Simulation summary

Calculations on La4Ga2O9 in No. 14 with r2SCAN yield a Fröhlich coupling constant α for electrons of 2.41, an electron polaron stabilization energy of 142 meV, a polaronic electron mass of 0.89 m0 and a ⟨ħω_LO⟩ of 57 meV. Calculations on Na4Zr2Ge3O12 in R-3c with r2SCAN yield a Fröhlich coupling constant α for electrons of 2.65, an electron polaron stabilization energy of 169 meV, a polaronic electron mass of 0.84 m0, a Fröhlich coupling constant α for holes of 6.20 and a ⟨ħω_LO⟩ of 61 meV. Calculations on gamma-tellurium dioxide with r2SCAN yield a Fröhlich coupling constant α for electrons of 2.10, an electron polaron stabilization energy of 121 meV, a polaronic electron mass of 1.1 m0, a Fröhlich coupling constant α for holes of 4.82, a hole polaron binding energy of 292 meV and a hole polaron effective mass of 15 m0. Calculations on Cd3PCl3 in No. 164 with r²SCAN+rVV10 and r²SCAN yield a Fröhlich coupling constant α for electrons of 1.81, an electron polaron stabilization energy of 38 meV, a polaronic electron mass of 0.38 m0, a Fröhlich coupling constant α for holes of 13.0 and a ⟨ħω_LO⟩ of 21 meV. With r2SCAN, we obtain for Sr3MgGe2O8 in No. 15 a Fröhlich coupling constant α for electrons of 2.73, an electron polaron stabilization energy of 139 meV, a polaronic electron mass of 0.72 m0 and a ⟨ħω_LO⟩ of 49 meV. Calculations on zinc orthovanadate in No. 15 with r2SCAN yield a Fröhlich coupling constant α for electrons of 4.92, an electron polaron stabilization energy of 283 meV, a polaronic electron mass of 14 m0, a Fröhlich coupling constant α for holes of 4.62, a hole polaron binding energy of 263 meV and a ⟨ħω_LO⟩ of 54 meV. With r2SCAN, we obtain for cubic calcium nitride a Fröhlich coupling constant α for electrons of 0.861, an electron polaron stabilization energy of 55 meV, a polaronic electron mass of 0.36 m0, a Fröhlich coupling constant α for holes of 3.53, a hole polaron binding energy of 234 meV and a hole polaron effective mass of 12 m0. With r2SCAN, we obtain for MgZn2S3 in Cmc21 a Fröhlich coupling constant α for electrons of 0.669, an electron polaron stabilization energy of 31 meV, a polaronic electron mass of 0.26 m0, a Fröhlich coupling constant α for holes of 1.52, a hole polaron binding energy of 70 meV and a hole polaron effective mass of 1.8 m0. Calculations on magnesium cobalt sulfide in No. 227 with r2SCAN yield a Fröhlich coupling constant α for electrons of 0.189, an electron polaron stabilization energy of 7.1 meV, a polaronic electron mass of 0.95 m0, a Fröhlich coupling constant α for holes of 0.308, a hole polaron binding energy of 12 meV and a hole polaron effective mass of 2.3 m0. With r²SCAN+rVV10 and r²SCAN, we obtain for Sn3As4 in P-43m a Fröhlich coupling constant α for electrons of 0.089, an electron polaron stabilization energy of 2.2 meV, a polaronic electron mass of 0.23 m0, a Fröhlich coupling constant α for holes of 0.127, a hole polaron binding energy of 3.2 meV and a hole polaron effective mass of 0.41 m0. Calculations on Li4TeO5 in No. 2 with r2SCAN yield a Fröhlich coupling constant α for electrons of 3.10, an electron polaron stabilization energy of 217 meV, a polaronic electron mass of 1.3 m0, a Fröhlich coupling constant α for holes of 6.90 and a ⟨ħω_LO⟩ of 67 meV. With r2SCAN, we obtain for Sm2GeB2O8 in No. 60 a Fröhlich coupling constant α for electrons of 2.60, an electron polaron stabilization energy of 170 meV, a polaronic electron mass of 1.2 m0 and a ⟨ħω_LO⟩ of 63 meV. With r2SCAN, we obtain for Cs2PdF6 in Fm-3m a Fröhlich coupling constant α for electrons of 12.2, a Fröhlich coupling constant α for holes of 18.5 and a ⟨ħω_LO⟩ of 20 meV. Calculations on Ru2SeS3 in No. 4 with r2SCAN yield a Fröhlich coupling constant α for electrons of 0.135, an electron polaron stabilization energy of 5.9 meV, a polaronic electron mass of 0.37 m0 and a ⟨ħω_LO⟩ of 44 meV. With r2SCAN, we obtain for La6MoO12 in No. 148 a Fröhlich coupling constant α for electrons of 10.0 and a ⟨ħω_LO⟩ of 65 meV. Calculations on HfNF in No. 14 with r2SCAN yield a Fröhlich coupling constant α for electrons of 2.44, an electron polaron stabilization energy of 166 meV, a polaronic electron mass of 1.8 m0 and a ⟨ħω_LO⟩ of 67 meV. Calculations on potassium tetrafluoroaluminate in No. 11 with r2SCAN yield a Fröhlich coupling constant α for electrons of 3.95, an electron polaron stabilization energy of 236 meV, a polaronic electron mass of 1.4 m0, a Fröhlich coupling constant α for holes of 16.5 and a ⟨ħω_LO⟩ of 56 meV. With r2SCAN, we obtain for Na4MoO2N2 in No. 2 a Fröhlich coupling constant α for electrons of 2.83, an electron polaron stabilization energy of 148 meV, a polaronic electron mass of 1.6 m0, a Fröhlich coupling constant α for holes of 9.01 and a ⟨ħω_LO⟩ of 50 meV. With r2SCAN, we obtain for apatite-type Sr5(PO4)3Br a Fröhlich coupling constant α for electrons of 3.06, an electron polaron stabilization energy of 139 meV, a polaronic electron mass of 0.85 m0 and a ⟨ħω_LO⟩ of 44 meV. Calculations on low-temperature germanium disulfide in No. 43 with r²SCAN+rVV10 and r²SCAN yield a Fröhlich coupling constant α for electrons of 1.37, an electron polaron stabilization energy of 49 meV, a polaronic electron mass of 1.5 m0, a Fröhlich coupling constant α for holes of 2.84, a hole polaron binding energy of 104 meV and a hole polaron effective mass of 8.3 m0. Calculations on Ag3Mg2F7 in No. 139 with r2SCAN yield a Fröhlich coupling constant α for electrons of 4.47, an electron polaron stabilization energy of 161 meV, a polaronic electron mass of 1.5 m0 and a ⟨ħω_LO⟩ of 34 meV. Calculations on YWN3 in No. 11 with r2SCAN yield a Fröhlich coupling constant α for electrons of 1.18, an electron polaron stabilization energy of 84 meV, a polaronic electron mass of 0.80 m0 and a ⟨ħω_LO⟩ of 71 meV. Calculations on La2Ti4O11 in C2/c with r2SCAN yield a Fröhlich coupling constant α for electrons of 6.85 and a ⟨ħω_LO⟩ of 73 meV. Calculations on cesium indium pyrophosphate in No. 14 with r2SCAN yield a Fröhlich coupling constant α for electrons of 3.05, an electron polaron stabilization energy of 148 meV, a polaronic electron mass of 0.95 m0, a Fröhlich coupling constant α for holes of 9.30 and a ⟨ħω_LO⟩ of 46 meV.